DFT results

Within r2SCAN+rVV10, SrCa2Te3 (space group Immm) is found to have a m*_h,b of 0.57 m_e, a hole effective mass along a of 0.64 m_e and a hole eff. mass (c direction) of 0.64 m_e. Within hybrid DFT (HSE06), C18H12ClCu2N4O2 (space group Ama2) is found to have a theoretical VBM–CBM gap of 2.73 eV. Within r2SCAN + spin-orbit coupling, holes in BaCuAs (space group P63/mmc, hexagonal) (remark: The undoped crystal's own electrons and holes change the coefficient by 10 μV/K or more up to 10²⁰ per cm³ at 300 K, up to 10²⁰ at 600 K and up to 10²⁰ at 900 K, and the second set's often at heavier doping and lower temperature too. Those values, of which some even have their sign reversed, hang on the overlap, and on giving electrons and holes the same relaxation time. r2SCAN can close a real gap. HSE06 gives these bands a gap of 0.10 eV) is found to have a Seebeck coefficient at 600 K and a carrier concentration of 1e+18 cm⁻³ of 4 μV K⁻¹, a Seebeck coefficient at 600 K and a carrier concentration of 1e+20 cm⁻³ of 30 μV K⁻¹ and a Seebeck coefficient at 600 K and a carrier concentration of 1e+21 cm⁻³ of 46 μV K⁻¹. HfTa5C5 (space group C2/m, monoclinic) was studied in DFT (r2SCAN), where its nearest-neighbour Ta–C distance equals 2.14 angstrom and its nearest-neighbour Hf–C distance equals 2.24 angstrom. Within r2SCAN+U, SrFeIrO5 (space group P-1, triclinic) is found to have an average electron effective mass of 2.80 m_e. Within r2SCAN with HSE06 band edges, substitutional carbon on the oxygen site (C_O) in α-bismuth oxide (space group P21/c, monoclinic) (4e site, x = 0.28, y = 0.2, z = 0.21, in the growth limit that most favours the defect) (remark: further charges may be stable) is found to have a formation energy (charge -2, Fermi level at VBM) of 8.91 eV. CaRuSi2 (space group P21/m, monoclinic) was studied in DFT (r2SCAN), where its orbital-resolved DOS at E_F for Ca 3d (eV⁻¹ per Ca atom) equals 0.31, its orbital-resolved DOS at E_F for Ru 4d (eV⁻¹ per Ru atom) equals 0.57 and its orbital-resolved DOS at E_F for Si 3p (eV⁻¹ per Si atom) equals 0.22. Within DFT (r2SCAN), Zr5Si4 (space group P63/mcm) is found to have a bare conduction-electron plasma energy E_p of 3.15 eV, a lowest unscreened intraband plasma energy over electric-field directions of 2.30 eV, a first (lowest) plasmon energy of 17.69 eV, an opaque-surface solar absorptance α_sol of 47 %, a visible light transmittance of a 10 nm film of 22 % and a spectral width of the hyperbolic regime of 0.00 eV. Within r2SCAN shifted to the HSE06 gap, KPuO4 (space group C2/c, monoclinic) is found to have a long-wavelength refractive index of 2.07, a high-frequency dielectric constant of 4.29, a n(589 nm) of 2.18, a long-wavelength birefringence of 0.202, an optical anisotropy Δn (589 nm) of 0.232 and an Abbe no. of 12. CsI (space group Fm-3m) was studied in hybrid DFT (HSE06), where its theoretical minimum direct band gap equals 4.99 eV, its theoretical E_g (with SOC) equals 4.65 eV and its theoretical lowest direct bandgap including spin-orbit interaction equals 4.65 eV. In experiments on CsI (Pm-3m), the band gap is 6.4 eV (host lattice of activated phosphor). In experiments on CsI (phase not stated), the band gap is 6.2 eV (Tl-activated, approximate). YFe2Ge2 (space group I4/mmm) was studied in DFT (r2SCAN), where its CIE L* equals 73, its CIE a* equals 3, its CIELAB b* equals 5 and its metric chroma C*_ab equals 6. Ba2HoO3Cl (space group P4/nmm) was studied in DFT (r2SCAN), where its average electron effective mass equals 0.75 m_e. Be2Si2AsP3 (space group C2, monoclinic) was studied in DFT (r2SCAN) (remark: signs depend on the cell's orientation), where its electro-optic tensor element r41 equals -0.62 pm/V, its electro-optic tensor element r52 equals -0.58 pm/V, its electro-optic tensor element r12 equals 0.58 pm/V, its electro-optic tensor element r61 equals 0.57 pm/V, its electro-optic tensor element r63 equals -0.56 pm/V and its electro-optic tensor element r43 equals -0.54 pm/V. The (100) surface of NiAu2CuSn2 (space group Immm) (7.9 Å film) was studied in DFT (PBEsol), where its surface energy σ equals 1.01 J/m^2. C6FI2N3O6 (space group C2) (+2% uniaxial strain along [001], other dimensions held) was studied in HSE06+D3, where its theoretical VBM–CBM gap equals 3.20 eV. CaNb2Al4 (space group I4/mmm, tetragonal) was studied in DFT (r2SCAN), where its modulus of elasticity in shear equals 64.6 GPa, its E equals 160 GPa, its Poisson's ratio ν equals 0.24, its D_calc equals 4.21 g cm⁻³, its bulk modulus B equals 100 GPa and its universal anisotropy equals 0.49. Within r2SCAN+rVV10, W3Te2Se4(001) (space group Cmcm, orthorhombic) is found to have a surface ionization potential of 5.10 eV. Within AMSET without the carriers' screening of phonons (r2SCAN's bands fitted to HSE06's, with spin-orbit coupling), Zn2AuGaTe4 (space group I-42m, tetragonal) (temperature: 600, bands: hse06, carriers: holes, doping: 19) is found to have a p-type Seebeck coefficient S (10¹⁹ cm⁻³, 600 K, AMSET) of 354 μV K⁻¹, a peak thermoelectric power factor (PF) for holes calculated with AMSET at 600 K of 19.1 μW/(cm K²), a p-type PF_max (AMSET, best axis, 600 K) of 19.7 μW/(cm K²), an AMSET peak σS² along the most favorable axis divided by σS² along the least favorable axis at equal p-type doping and 600 K of 1.1 and a maximum p-type thermoelectric figure of merit at 600 K (assumed κ_L) of 0.72. Ca3NTe (space group Pm-3m) was studied in DFT (r2SCAN), where its degree of spin polarisation at the Fermi energy equals 1 %. HgAlCl4 (space group P-1, triclinic) was studied in r2SCAN+rVV10, where its ΔE_f equals -1.48 eV per atom. Within DFT (r2SCAN), Co4Al13 (space group C2/m) is found to have a bare conduction-electron plasma energy E_p of 3.27 eV, a lowest unscreened intraband plasma energy over electric-field directions of 2.85 eV, a first (lowest) plasmon energy of 17.90 eV, an opaque-surface solar absorptance α_sol of 48 %, a visible light transmittance of a 10 nm film of 18 % and a spectral width of the hyperbolic regime of 0.00 eV. La3Ru2 (space group R-3c) was studied in DFT (r2SCAN), where its La 5d PDOS per atom integrated over occupied states equals 2.1, its mean energy of the filled lanthanum 5d states measured from the Fermi level equals -1.66 eV, its La 4f PDOS per atom integrated over occupied states equals 0.2, its mean energy of the filled lanthanum 4f states measured from the Fermi level equals -1.32 eV, its Ru 4d PDOS per atom integrated over occupied states equals 7.5 and its mean energy of the filled ruthenium 4d states measured from the Fermi level equals -1.58 eV. WS2 on WSSe was studied in r2SCAN+rVV10 with HSE06 band edges, where its conduction-band offset (WS2 minus WSSe) equals -0.467 eV. Within DFT (r2SCAN), TiNi9Ga2 (space group P4/mmm, tetragonal) is found to have a CIE L* of 84, a CIE a* of 2, a CIELAB b* of 3 and a metric chroma C*_ab of 4.